Calculated properties

Ba$_2$Bi$_2$Ca [Cmc2$_1$] by r²SCAN and r²SCAN+rVV10 (remark: signs depend on the cell's orientation) -> Pockels coefficient (r23) 4.28 pm/V, Pockels coefficient (r42) 3.30 pm/V, Pockels coefficient (r33) -2.32 pm/V, Pockels coefficient (r13) 1.26 pm/V, Pockels coefficient (r51) 0.25 pm/V
AgGaGeO4 [I-4] by r2SCAN (remark: signs depend on the cell's orientation) -> Pockels coefficient (r13) 1.23 pm/V, Pockels coefficient (r41) -0.38 pm/V, Pockels coefficient (r63) 0.33 pm/V, Pockels coefficient (r51) 0.24 pm/V
BiO(IO3) [Pca21] by r²SCAN and r²SCAN+rVV10 (remark: signs depend on the cell's orientation) -> Pockels coefficient (r33) 6.79 pm/V, Pockels coefficient (r13) 6.66 pm/V, Pockels coefficient (r51) 4.42 pm/V, Pockels coefficient (r42) -1.92 pm/V, Pockels coefficient (r23) -0.72 pm/V
P$_2$Rb$_3$S$_8$Sm [P2$_1$] by r²SCAN and r²SCAN+rVV10 (remark: signs depend on the cell's orientation) -> Pockels coefficient (r32) -0.61 pm/V, Pockels coefficient (r22) 0.37 pm/V, Pockels coefficient (r52) 0.20 pm/V, Pockels coefficient (r63) 0.11 pm/V, Pockels coefficient (r12) -0.09 pm/V, Pockels coefficient (r61) -0.08 pm/V
Ge$_2$SSe [R3m] by r²SCAN and r²SCAN+rVV10 (remark: signs depend on the cell's orientation) -> Pockels coefficient (r33) 8.77 pm/V, Pockels coefficient (r51) 2.12 pm/V, Pockels coefficient (r22) -1.37 pm/V, Pockels coefficient (r13) 0.72 pm/V
melilite-type dibarium magnesium disilicate by r2SCAN (remark: signs depend on the cell's orientation) -> Pockels coefficient (r41) 0.35 pm/V, Pockels coefficient (r63) 0.23 pm/V
Al$_2$CTe [I$\bar{4}$2d] by r2SCAN (remark: signs depend on the cell's orientation) -> Pockels coefficient (r41) 0.73 pm/V, Pockels coefficient (r63) 0.69 pm/V
minyulite (KAl$_2$(PO$_4$)$_2$(OH)·4H$_2$O) by r²SCAN and r²SCAN+rVV10 (remark: signs depend on the cell's orientation) -> Pockels coefficient (r42) -2.69 pm/V, Pockels coefficient (r51) -1.46 pm/V, Pockels coefficient (r23) -1.04 pm/V, Pockels coefficient (r13) -1.04 pm/V, Pockels coefficient (r33) -0.40 pm/V